Ba2MnO6Re (Fm-3m, No. 225) by r2SCAN+U → calculated band gap with spin-orbit coupling 0.00 eV
AgSn3Ti5 (P6_3/mcm, No. 193) by r²SCAN → states at the Fermi level per eV per atom of its element (Ti 3d) 0.96, states at the Fermi level per eV per atom of its element (Ag 4d) 0.052, states at the Fermi level per eV per atom of its element (Sn 5s) 0.006, states at the Fermi level per eV per atom of its element (Sn 5p) 0.077
scheelite-type LuO4V (I4_1/a, No. 88), vanadium interstitial by r2SCAN with HSE06 band edges → unpaired electrons (charge +5) 0.00, unpaired electrons (charge +4) 1, unpaired electrons (charge +3) 2, unpaired electrons (charge +1) 2, unpaired electrons (charge 0) 3, unpaired electrons (charge -1) 2
KO2Sc (R-3m, No. 166) by r²SCAN → electron density of states mass 1.9 m_e, effective density of conduction states at 300 K 6.4e+19 per cm³, distance to the next conduction band 2.05 eV, hole mass 1.6 m_e, hole density of states mass 3.5 m_e, effective density of valence states at 300 K 1.6e+20 per cm³